{"formula": "rhombohedral Ga3In2P5", "sg": "R3m, rhombohedral", "xc": "DFT (LDA)", "unit cell volume (hexagonal axes) [Å³]": 652.5, "number of formula units Z": 3}
{"formula": "tetragonal Cr8Co", "sg": "I4/mmm, tetragonal", "xc": "DFT (PBEsol)", "cell volume [Å³]": 199.9, "number of atoms in the cell": 18}
{"formula": "TiRh2Ni", "sg": "P4/mmm", "xc": "r2SCAN+rVV10", "unit cell volume [Å³]": 52.05, "number of atoms in the cell": 4}
{"formula": "cubic NbV", "sg": "Pm-3m, cubic", "xc": "DFT (PBE)", "volume of the unit cell (Z = 1) [Å³]": 31.76}
{"formula": "tetragonal CaPt3P", "sg": "P4mm, tetragonal", "xc": "DFT (PBEsol)", "unit-cell volume (5 atoms) [Å³]": 85.77}
{"formula": "berlinite (AlPO4)", "xc": "r2SCAN+rVV10", "conventional cell volume (Z = 3) [Å³]": 225.5, "volume per atom [Å³]": 12.53}
{"formula": "tetragonal Y4Zr", "sg": "I4/m, tetragonal", "xc": "DFT (r2SCAN)", "volume of the conventional unit cell [Å³]": 305.8, "number of atoms in the cell": 10}
{"formula": "BeSiN2", "sg": "Pca21", "xc": "PET-MAD-S 1.6 (machine-learned potential)", "unit-cell volume (16 atoms) [Å³]": 136.4}